HSE06 gives rhombohedral V2HfC2 [No. 166] an average volume per atom of 11.4 Å3/atom.
r2SCAN gives orthorhombic Nb8InO14 [No. 55] an average volume per atom of 12.4 Å3/atom.